Computed values

- hexagonal RhAl2Si in P63/mmc, no. 194: r²SCAN unit cell volume (8 atoms) 117.8 Å³
- Mg8PdSn2 in Immm: r²SCAN unit cell volume 474.8 Å³, number of formula units Z 2, volume per atom 21.58 Å³